We ran hybrid DFT (HSE06) on Cu3InAl2 (P4/mmm) and found that its cell volume V is 88.86 Å³ and its number of formula units Z is 1.

We ran DFT (r2SCAN) on lithium niobite (LiNbO2) and found that its cell volume is 76.02 Å³, its number of formula units Z is 2 and its volume per atom is 9.502 Å³.

We ran r2SCAN+U on Li4Ni3Ti3Sb2O16 (Cm) and found that its cell volume (Z = 2) is 582.4 Å³.

We ran r2SCAN+rVV10 on RbK2OCl (P4/mbm) and found that its unit cell volume (10 atoms) is 271.0 Å³.

We ran DFT-PBEsol on CoNiCu (Imm2) and found that its cell volume (Z = 2) is 64.62 Å³.

We ran r2SCAN+rVV10 on InNb6Te3Se5 (P-6) and found that its cell volume V (Z = 1) is 323.2 Å³.

When Lu4Te3SO3 (C2) is calculated with DFT (r2SCAN), the unit cell volume is 470.4 Å³, the number of atoms in the cell is 22 and the volume per atom is 21.38 Å³.

When Sn6Ge (P4/mmm) is calculated with DFT (r2SCAN), the unit cell volume is 190.3 Å³, the number of formula units Z is 1 and the volume per atom is 27.18 Å³.

When PN4H8I (P4/nbm) is calculated with r2SCAN+rVV10, the volume of the unit cell is 335.2 Å³ and the number of formula units Z is 2.

We ran DFT-PBE on Gd5CuSb3 (P63/mcm) and found that its unit cell volume (Z = 2) is 477.0 Å³.

When Tl2SnSe3 (P-1) is calculated with DFT-PBEsol, the volume of the conventional unit cell (Z = 2) is 352.2 Å³.

We ran PET-OMat-S (machine-learned potential) on YPt2Pb (P63/mmc) and found that its volume of the conventional unit cell is 172.2 Å³ and its number of atoms in the cell is 8.

We ran r2SCAN+U on Ba2LaWO6 (C2/m) and found that its unit cell volume (20 atoms) is 321.0 Å³.

When Sc3Ir2Hg3 (P-62m) is calculated with DFT (r2SCAN), the conventional cell volume (Z = 1) is 154.9 Å³.

We ran PET-OMAD-S (machine-learned potential) on Sn2C3Si3 (P3m1) and found that its unit cell volume is 135.4 Å³ and its number of formula units Z is 1.

We ran r2SCAN+rVV10 on Si7C7F (P-3m1) and found that its volume of the conventional unit cell (30 atoms) is 315.3 Å³.

We ran PBE+U on CaGd2OS3 (Pnma) and found that its unit cell volume (Z = 4) is 600.3 Å³.

When InGaBi2 (I-42d) is calculated with r2SCAN+rVV10, the unit cell volume is 553.6 Å³ and the number of atoms in the cell is 16.

We ran r2SCAN+rVV10 on SnS (Pca21) and found that its unit cell volume is 216.1 Å³ and its number of formula units Z is 4.

We ran PET-OMAD-S (machine-learned potential) on CsCuTiSe3 (P21/m) and found that its volume of the unit cell (12 atoms) is 297.0 Å³.

We ran DFT-PBEsol on NaLiMn2O4 (P2) and found that its cell volume V is 79.51 Å³ and its number of formula units Z is 1.

When TaSi2C3 (Cmc21) is calculated with DFT-PBEsol, the conventional cell volume (Z = 4) is 269.5 Å³.

When TiTaCo4Ir2 (Pmm2) is calculated with BEEF-vdW (remark: doubtful), the unit cell volume (8 atoms) is 104.4 Å³.

We ran DFT (LDA) on AsPO4 (Cmcm) (remark: doubtful: it relaxed to a cell whose proportions differ from the given one's by over 8%) and found that its cell volume V is 288.9 Å³ and its number of atoms in the cell is 24.